Simulation summary

With r2SCAN+U, we obtain for NiFe₂P₂O₈ [P2₁, No. 4] a nearest-neighbour bond length d(P–O) of 1.53 Å, a nearest-neighbour bond length d(Ni–O) of 2.02 Å and a nearest-neighbour bond length d(Fe–O) of 2.03 Å.
Calculations on Ir₃ZrY₂ [P3̄m1, No. 164] with r²SCAN yield a nearest-neighbour bond length d(Y–Ir) of 2.83 Å and a nearest-neighbour bond length d(Zr–Ir) of 2.87 Å.
With r²SCAN, we obtain for Y2Ir2Zn3 [C2/m] a nearest-neighbour bond length d(Ir–Zn) of 2.55 Å and a nearest-neighbour bond length d(Y–Ir) of 2.86 Å.
Calculations on Na₂CuCO₇P [P2₁/m, No. 11] with r²SCAN yield a nearest-neighbour bond length d(C–O) of 1.24 Å, a nearest-neighbour bond length d(P–O) of 1.53 Å, a nearest-neighbour bond length d(Cu–O) of 1.98 Å and a nearest-neighbour bond length d(Na–O) of 2.26 Å.
Calculations on GaAu₂BaGe [P4/nmm, No. 129] with r²SCAN yield a nearest-neighbour bond length d(Au–Ga) of 2.64 Å, a nearest-neighbour bond length d(Au–Ge) of 2.69 Å and a nearest-neighbour bond length d(Ba–Ge) of 3.44 Å.
Calculations on Pd₄SrSi₁₂ [Im3̄, No. 204] with r²SCAN yield a nearest-neighbour spacing d(Si–Si) of 2.36 Å, a nearest-neighbour bond length d(Pd–Si) of 2.44 Å and a nearest-neighbour bond length d(Sr–Si) of 3.27 Å.
Calculations on VNbCP [P6₃mc, No. 186] with r²SCAN yield a nearest-neighbour bond length d(V–C) of 2.10 Å, a nearest-neighbour bond length d(Nb–C) of 2.21 Å and a nearest-neighbour bond length d(V–P) of 2.44 Å.
With r2SCAN+U, we obtain for manganese dihydrogen diphosphate [C2/c, No. 15] a nearest-neighbour bond length d(H–O) of 1.01 Å, a nearest-neighbour bond length d(P–O) of 1.48 Å and a nearest-neighbour bond length d(Mn–O) of 2.07 Å.
With r²SCAN, we obtain for Zn₂CuCa₂P₃ [P6₃/mmc, No. 194] a nearest-neighbour bond length d(Cu–P) of 2.32 Å, a nearest-neighbour bond length d(Zn–P) of 2.42 Å and a nearest-neighbour bond length d(Ca–P) of 2.93 Å.
Calculations on AuK₂ [I4/mcm, No. 140] with r²SCAN yield a nearest-neighbour bond length d(K–Au) of 3.45 Å.
With r²SCAN, we obtain for SnRuLa₃ [P1̄, No. 2] a nearest-neighbour bond length d(La–Ru) of 2.53 Å and a nearest-neighbour bond length d(Ru–Sn) of 2.89 Å.
With r2SCAN+rVV10, we obtain for ordered Ba₃PdI₁.₅Cl₀.₅ [C2/m, No. 12] a nearest-neighbour bond length d(Ba–Pd) of 3.15 Å, a nearest-neighbour bond length d(Ba–Cl) of 3.28 Å and a nearest-neighbour bond length d(Ba–I) of 3.58 Å.